First-principles data

Task: estimate the PBE force theorem result for orthorhombic Tc$_{2}$LaKO$_{6}$ [No. 51] (transition: Néel).
Answer: force-theorem Weiss temperature -726 K, energy width of the spin-wave dispersion within the force-theorem approach 348 meV and force-theorem magnon velocity 91.2 km s⁻¹